Cu3(P2O7)2 in P-1 by r2SCAN → ΔE$_{hull}$ 51 meV per atom, cohesive energy 4.84 eV per atom, density 3.93 g/cc